Simulation summary

hexagonal elpasolite Cs2NaGaF6 was studied in DFT-r2SCAN, where its S_vib at 50 K equals 40 J/(mol K), its S_vib at 100 K equals 108 J/(mol K), its S_vib at 200 K equals 223 J/(mol K), its S_vib at 298 K equals 307 J/(mol K), its S_vib at 600 K equals 470 J/(mol K) and its S_vib at 1000 K equals 595 J/(mol K). Within DFT-r2SCAN, Ba3In(BO3)3 in R-3, No. 148 is found to have a S_vib at 50 K of 29 J/(mol K), a S_vib at 100 K of 98 J/(mol K), a S_vib at 200 K of 227 J/(mol K), a S_vib at 298 K of 328 J/(mol K), a S_vib at 600 K of 547 J/(mol K) and a S_vib at 1000 K of 733 J/(mol K). Within DFT-r2SCAN, Li2PtF6 in P42/mnm is found to have a S_vib at 50 K of 14.4 J/(mol K), a S_vib at 100 K of 48.6 J/(mol K), a S_vib at 200 K of 126.0 J/(mol K), a S_vib at 298 K of 191.7 J/(mol K), a S_vib at 600 K of 330.3 J/(mol K) and a S_vib at 1000 K of 440.1 J/(mol K). Within r²SCAN+rVV10, WMoTe4 in P-6m2 is found to have a S_vib at 50 K of 25.8 J/(mol K), a S_vib at 100 K of 78.0 J/(mol K), a S_vib at 200 K of 160.8 J/(mol K), a S_vib at 298 K of 216.0 J/(mol K), a S_vib at 600 K of 318.0 J/(mol K) and a S_vib at 1000 K of 393.6 J/(mol K). Within DFT-r2SCAN, Ga3AlP4 in I-42m is found to have a S_vib at 50 K of 13.6 J/(mol K), a S_vib at 100 K of 51.2 J/(mol K), a S_vib at 200 K of 130.4 J/(mol K), a S_vib at 298 K of 193.6 J/(mol K), a S_vib at 600 K of 321.6 J/(mol K) and a S_vib at 1000 K of 421.6 J/(mol K). Within DFT-r2SCAN, Y2AlSi2 in Immm, No. 71 is found to have a S_vib at 50 K of 6.5 J/(mol K), a S_vib at 100 K of 34.5 J/(mol K), a S_vib at 200 K of 92.5 J/(mol K), a S_vib at 298 K of 135.5 J/(mol K), a S_vib at 600 K of 218.5 J/(mol K) and a S_vib at 1000 K of 281.0 J/(mol K). Within r²SCAN+rVV10, Ca2Bi in I4/mmm, No. 139 is found to have a S_vib at 50 K of 19.5 J/(mol K), a S_vib at 100 K of 51.6 J/(mol K), a S_vib at 200 K of 96.3 J/(mol K), a S_vib at 298 K of 124.8 J/(mol K), a S_vib at 600 K of 176.1 J/(mol K) and a S_vib at 1000 K of 214.2 J/(mol K). In2Se3 in C2/m was studied in r²SCAN+rVV10, where its S_vib at 50 K equals 34.0 J/(mol K), its S_vib at 100 K equals 86.5 J/(mol K), its S_vib at 200 K equals 160.5 J/(mol K), its S_vib at 298 K equals 208.0 J/(mol K), its S_vib at 600 K equals 293.5 J/(mol K) and its S_vib at 1000 K equals 357.0 J/(mol K). When In2Se3 (α_H (hexagonal)) is measured, the standard entropy is 203 J/(mol K) (298.15 K, third-law integration of measured heat capacity, calorimetry).